Calculated properties

With r2SCAN, we obtain for a Cu3Au-type MnZn3(110) slab (terminated by half a layer of MnZn, with 2 Zn beneath) an outer atoms move out from slab middle (Mn) of 0.00 Å and an outer atoms move out from slab middle (Zn) of -0.06 Å.